Calculated properties

When BeZnSe2 (No. 31) is calculated with HISS, the theoretical Eg (direct) is 3.719 eV.
We ran r2SCAN0 on PbZrP2O8 (C2/m) and found that its theoretical Eg (direct) is 7.048 eV.
We ran HSE06+D3 on SrAt2 (No. 164) and found that its theoretical Eg (direct) is 3.785 eV, its VRH shear modulus G is 4.65 GPa, its Hill-averaged Young's modulus is 11.84 GPa, its elastic stiffness c11 is 21.43 GPa, its elastic stiffness c12 is 5.88 GPa and its elastic stiffness c13 is 4.68 GPa.
We ran r2SCANh on C16H8N2 (No. 2) (under 2 GPa) and found that its theoretical Eg (direct) is 2.018 eV.
We ran HISS on the (11-20) surface of Ba4SSe3 (R-3m) (4.6 Å film) and found that its theoretical Eg (direct) is 3.546 eV.
When In3GaSe3S (Cm) (+1.5% uniaxial strain along [001], other dimensions held) is calculated with PBEsol+D3(BJ), the theoretical Eg (direct) is 0.393 eV.